First-principles data

DFT-r2SCAN run on Mn₄Rh₃Pd₂Hg₃ (Pmmm, #47) finished: Wulff-averaged surface energy = 0.78 J/m^2, area fraction of the dominant facet family in the Wulff shape = 59 %, flatness of the crystal's equilibrium form = 2.95, elongation of the equilibrium crystal shape = 1, sphericity of the equilibrium crystal shape = 0.75, formation energy at a particle size of 5 nm = -0.198 eV atom⁻¹
r2SCAN+rVV10 run on MgMnTe2 (Pna21) finished: Wulff-averaged surface energy = 0.50 J/m^2, area fraction of the dominant facet family in the Wulff shape = 22 %, flatness of the crystal's equilibrium form = 1.03, formation energy at a particle size of 5 nm = -0.649 eV atom⁻¹
DFT-r2SCAN run on Ru₁₀Ir₁₇ (F4̄3m, #216) finished: Wulff-averaged surface energy = 2.55 J/m^2, flatness of the crystal's equilibrium form = 1, elongation of the equilibrium crystal shape = 1, formation energy at a particle size of 5 nm = 0.283 eV atom⁻¹
r2SCAN+rVV10 run on TlCu₂Te₂ (I4/mmm, #139) finished: Wulff-averaged surface energy = 0.38 J/m^2, flatness of the crystal's equilibrium form = 1.35, elongation of the equilibrium crystal shape = 1, sphericity of the equilibrium crystal shape = 0.89, formation energy at a particle size of 5 nm = -0.105 eV atom⁻¹
DFT-PBEsol run on SrSnAs (P4/nmm, #129) finished: Wulff-averaged surface energy = 0.38 J/m^2, area fraction of the dominant facet family in the Wulff shape = 62 %, flatness of the crystal's equilibrium form = 1.24, elongation of the equilibrium crystal shape = 1, sphericity of the equilibrium crystal shape = 0.80, formation energy at a particle size of 5 nm = -0.659 eV atom⁻¹